Simulation summary

| Formula | Symmetry | Case | Theory | Result | measured |
|---|---|---|---|---|---|
| Hf5Mn4Ni | P4/mmm | - | r²SCAN | energy above the convex hull 110 meV atom⁻¹; cohesive energy 5.04 eV/atom; density of states at the Fermi level 0.64 per eV per atom; band value of the electronic specific heat coefficient 15.0 mJ/(mol K²); mass per unit volume 11.72 g/cm^3; DFT+SOC formation energy -0.115 eV/atom | - |
| tetragonal RhCrTi$_2$ | P4/mmm, No. 123 | - | r²SCAN | energy above the convex hull 65 meV atom⁻¹; cohesive energy 5.01 eV/atom; density of states at the Fermi level 0.56 per eV per atom; band value of the electronic specific heat coefficient 5.32 mJ/(mol K²); mass per unit volume 7.22 g/cm^3 | - |
| monoclinic CuCa$_3$Si$_3$ | C2/m, No. 12 | - | r²SCAN | energy above the convex hull 5 meV atom⁻¹; cohesive energy 3.99 eV/atom; density of states at the Fermi level 0.23 per eV per atom; band value of the electronic specific heat coefficient 3.85 mJ/(mol K²); mass per unit volume 2.98 g/cm^3 | - |
| orthorhombic NiAsS (nickel arsenic sulfide) | Pmn2$_1$, No. 31 | - | PBEsol+DMFT | electronic specific-heat coefficient γ 5.853 mJ/(mol K²) | - |
| Na4BiIn3S8 | R-3m | - | r²SCAN | phonon entropy S$_{ph}$(50 K) 53 J/(mol K); phonon entropy S$_{ph}$(100 K) 178 J/(mol K); phonon entropy S$_{ph}$(200 K) 389 J/(mol K); phonon entropy S$_{ph}$(298 K) 533 J/(mol K); phonon entropy S$_{ph}$(600 K) 803 J/(mol K); phonon entropy S$_{ph}$(1000 K) 1005 J/(mol K) | - |
| rhombohedral Mg$_2$SbSe | R$\bar{3}$m, No. 166 | - | r²SCAN | energy above the convex hull 109 meV atom⁻¹; cohesive energy 2.97 eV/atom; density of states at the Fermi level 0.26 per eV per atom; band value of the electronic specific heat coefficient 2.44 mJ/(mol K²); mass per unit volume 4.53 g/cm^3; DFT+SOC formation energy -0.843 eV/atom | - |
| rhombohedral AgBa$_2$O$_2$F | R$\bar{3}$m, No. 166 | - | PET-OMAD-S (machine-learned potential) | frequency of the lowest Γ-point optical mode (negative values denote imaginary frequencies) 44.13 cm-1; directionally averaged linear coefficient of thermal expansion (CTE) at 300 K 19.29 10⁻⁶/K; overall Grueneisen parameter (T = 300 K) 1.646; isobaric heat capacity at 300 K 139.20 J/(mol K); third-law entropy at 298.15 K 213.24 J/(mol K) | - |
| tetragonal Sn$_4$TaTi | I4/mcm, No. 140 | - | r²SCAN | energy above the convex hull 77 meV atom⁻¹; cohesive energy 4.35 eV/atom; density of states at the Fermi level 0.63 per eV per atom; band value of the electronic specific heat coefficient 8.88 mJ/(mol K²); mass per unit volume 8.64 g/cm^3; DFT+SOC formation energy -0.068 eV/atom | - |
| Nb6Mo2Ga | P-3m1 | - | r²SCAN | energy above the convex hull 61 meV atom⁻¹; cohesive energy 5.99 eV/atom; density of states at the Fermi level 0.59 per eV per atom; band value of the electronic specific heat coefficient 12.60 mJ/(mol K²); mass per unit volume 8.84 g/cm^3 | - |
| hexagonal Al$_3$RuTa$_2$ (10$\bar{1}$0) | P6$_3$/mmc, No. 194 | 4.4 Å thick film | PBEsol+DMFT | electronic specific-heat coefficient γ 7.158 mJ/(mol K²) | - |
| cubic AlGaNi$_2$ | Fm$\bar{3}$m, No. 225 | - | PBEsol+DMFT | electronic specific-heat coefficient γ 4.188 mJ/(mol K²) | - |
| monoclinic AlSeO$_4$F | C2/c, No. 15 | - | r²SCAN | phonon entropy S$_{ph}$(50 K) 5.6 J/(mol K); phonon entropy S$_{ph}$(100 K) 24.5 J/(mol K); phonon entropy S$_{ph}$(200 K) 71.4 J/(mol K); phonon entropy S$_{ph}$(298 K) 113.4 J/(mol K); phonon entropy S$_{ph}$(600 K) 211.4 J/(mol K); phonon entropy S$_{ph}$(1000 K) 294.0 J/(mol K) | - |
| rhombohedral Be$_{17}$Nb$_2$ | R$\bar{3}$m, No. 166 | - | r²SCAN | energy above the convex hull 0.0 meV atom⁻¹; cohesive energy 4.29 eV/atom; density of states at the Fermi level 0.20 per eV per atom; band value of the electronic specific heat coefficient 9.1 mJ/(mol K²); mass per unit volume 3.35 g/cm^3 | density 3.23 g/cm³ (hR19) |
| monoclinic CuPt$_5$Y$_4$ | C2/m, No. 12 | - | r²SCAN | energy above the convex hull 4 meV atom⁻¹; cohesive energy 6.05 eV/atom; density of states at the Fermi level 0.40 per eV per atom; band value of the electronic specific heat coefficient 9.5 mJ/(mol K²); mass per unit volume 11.48 g/cm^3; DFT+SOC formation energy -1.139 eV/atom | - |
| spinel zinc cobaltite (ZnCo2O4) | - | - | r²SCAN, quasi-harmonic to first order, at constant pressure, with the electrons' part, if any | C$_P$ (r²SCAN, T = 300 K) 121.8 J/(mol K) | - |
| hexagonal Ga$_3$Pt$_2$RuSc$_3$ | P$\bar{6}$2m, No. 189 | - | r²SCAN | energy above the convex hull 0.0 meV atom⁻¹; cohesive energy 5.25 eV/atom; density of states at the Fermi level 0.54 per eV per atom; band value of the electronic specific heat coefficient 11.43 mJ/(mol K²); mass per unit volume 9.13 g/cm^3; DFT+SOC formation energy -0.994 eV/atom | - |
| monoclinic GaIr$_2$ | Pm, No. 6 | - | r²SCAN, harmonic, at constant volume | r²SCAN-calculated harmonic lattice heat capacity C$_v$ at 298 K 71.4 J/(mol K) | - |
| Ta5Mo | C2/m | - | r²SCAN | energy above the convex hull 16 meV atom⁻¹; cohesive energy 7.64 eV/atom; density of states at the Fermi level 1.05 per eV per atom; band value of the electronic specific heat coefficient 14.88 mJ/(mol K²); mass per unit volume 15.74 g/cm^3; DFT+SOC formation energy -0.074 eV/atom | - |
| trigonal PtCoGeAs | P3m1, No. 156 | - | r²SCAN | energy above the convex hull 125 meV atom⁻¹; cohesive energy 4.54 eV/atom; density of states at the Fermi level 0.46 per eV per atom; band value of the electronic specific heat coefficient 4.36 mJ/(mol K²); mass per unit volume 10.95 g/cm^3; DFT+SOC formation energy -0.240 eV/atom | - |
| orthorhombic Pd$_6$SrSi$_6$ | Ibam, No. 72 | - | r²SCAN | energy above the convex hull 0.0 meV atom⁻¹; cohesive energy 4.81 eV/atom; density of states at the Fermi level 0.27 per eV per atom; band value of the electronic specific heat coefficient 8.3 mJ/(mol K²); mass per unit volume 7.30 g/cm^3 | - |
| tetragonal NiRhP (100) | P4/nmm, No. 129 | 3.5 Å thick film | PBEsol+DMFT | electronic specific-heat coefficient γ 2.532 mJ/(mol K²) | - |
| cubic AuCuV$_6$ | Pm$\bar{3}$, No. 200 | - | PBEsol+DMFT | electronic specific-heat coefficient γ 69.264 mJ/(mol K²) | - |
| NbPd9Bi2 | P4/mmm | - | r²SCAN | energy above the convex hull 35 meV atom⁻¹; cohesive energy 4.27 eV/atom; density of states at the Fermi level 0.56 per eV per atom; band value of the electronic specific heat coefficient 15.8 mJ/(mol K²); mass per unit volume 12.14 g/cm^3; DFT+SOC formation energy -0.248 eV/atom | - |
| orthorhombic RhLa$_2$B$_{10}$ | Pbam, No. 55 | - | r²SCAN | energy above the convex hull 0.0 meV atom⁻¹; cohesive energy 6.45 eV/atom; density of states at the Fermi level 0.18 per eV per atom; band value of the electronic specific heat coefficient 5.5 mJ/(mol K²); mass per unit volume 5.76 g/cm^3 | - |